First-principles data

Task: estimate the r²SCAN+rVV10 with HSE06 band edges result for P4/nmm BaHfN2(001) on Fm-3m SrCl2(111).
Answer: VBM of BaHfN2 relative to SrCl2 4.80 eV and CBM of BaHfN2 relative to SrCl2 0.29 eV

Q: What does GGA-PBEsol give for ordered Sn0.2Ge0.2Si0.6 in C2/m?
A: The volume per atom is 23.1 Å³/atom.